We ran GGA-PBE on CsRbBr2 (space group P-3m1) and found that its unit cell volume is 186.8 Å³, its number of formula units Z is 1 and its volume per atom is 46.69 Å³. When Fe2CoPt3Ni2 (space group Cmmm, orthorhombic) is calculated with GGA-PBEsol, the volume of the unit cell (Z = 2) is 201.2 Å³. When InBNP (space group Amm2, orthorhombic) is calculated with r2SCAN+rVV10, the cell volume V (Z = 6) is 406.8 Å³. When LaLuRu2O6 (space group R3, rhombohedral) is calculated with SevenNet-0 (machine-learned potential) (remark: doubtful: it relaxed to a cell whose proportions differ from the given one's by over 8%), the volume of the unit cell (hexagonal axes, Z = 3) is 388.8 Å³ and the volume per atom is 12.96 Å³. When Cs3RbIr2Cl2Br10 (space group Pmm2) is calculated with r2SCAN meta-GGA, the cell volume V is 598.8 Å³ and the number of formula units Z is 1. We ran r2SCAN meta-GGA on GeSb2Se2Te2 (space group R-3m, rhombohedral) and found that its conventional cell volume (hexagonal axes, 21 atoms) is 563.6 Å³ and its volume per atom is 26.84 Å³. When NaSc(SeO3)2 (space group Pnma, orthorhombic) is calculated with PBE0, the cell volume V is 581.6 Å³, the number of atoms in the cell is 40 and the volume per atom is 14.54 Å³. We ran r2SCAN+SOC on K2PdClBr3 (space group Amm2, orthorhombic) and found that its conventional cell volume (14 atoms) is 458.0 Å³. We ran r2SCAN meta-GGA on BeCdSn2As4 (space group I-4, tetragonal) and found that its unit cell volume is 402.1 Å³ and its number of formula units Z is 2. When Hf3PSe3 (space group I4_132, cubic) is calculated with r2SCAN+rVV10, the unit cell volume (56 atoms) is 1172 Å³. When Tl2HfF6 (space group Fm-3m, cubic) is calculated with r2SCAN meta-GGA, the unit-cell volume is 668.5 Å³ and the number of formula units Z is 4. When HfTiC (space group R3m) is calculated with DFT-LDA, the cell volume (hexagonal axes, Z = 3) is 126.0 Å³. We ran PET-OMat-S (machine-learned potential) on Zr4N (space group Pm-3m, cubic) and found that its unit cell volume is 94.92 Å³ and its number of formula units Z is 1. When Y2ZnCu (space group Fm-3m, cubic) is calculated with PET-OMAD-S (machine-learned potential), the volume of the unit cell is 336.0 Å³ and the number of atoms in the cell is 16. We ran r2SCAN+rVV10 on Y6NiTe2 (space group P-62m, hexagonal) and found that its unit cell volume is 238.0 Å³, its number of atoms in the cell is 9 and its volume per atom is 26.44 Å³. When wurtzite mercury telluride is calculated with Stillinger-Weber (force field), the cell volume V (Z = 2) is 134.8 Å³. When Na3LaAc2Te6 (space group C2/m, monoclinic) is calculated with PET-OMat-S (machine-learned potential), the volume of the conventional unit cell is 880.9 Å³ and the number of atoms in the cell is 24. When CsAgPdBr6 (space group P312, trigonal) is calculated with r2SCAN+rVV10, the cell volume V (9 atoms) is 328.3 Å³. We ran r2SCAN+rVV10 on Li3Pm2YTe6 (space group C2/m, monoclinic) and found that its unit cell volume (Z = 2) is 703.0 Å³. When TaMoV2GeSi (space group Pm) is calculated with PET-OMat-S (machine-learned potential), the volume of the conventional unit cell is 176.7 Å³ and the number of atoms in the cell is 12. We ran r2SCAN+rVV10 on AsF (arsenic monofluoride) (space group P3_1, trigonal) and found that its conventional cell volume is 116.2 Å³, its number of formula units Z is 3 and its volume per atom is 19.37 Å³. We ran r2SCAN meta-GGA on Co2AlSn (space group Fm-3m, cubic) and found that its conventional cell volume (Z = 4) is 211.5 Å³. When C13H14N2O2S (space group P2_1, monoclinic) is calculated with r2SCAN+rVV10, the conventional cell volume (Z = 2) is 600.3 Å³ and the volume per atom is 9.380 Å³. When Sn4Se3S (space group Pm-3m, cubic) is calculated with GGA-PBE, the unit cell volume is 216.6 Å³ and the number of atoms in the cell is 8.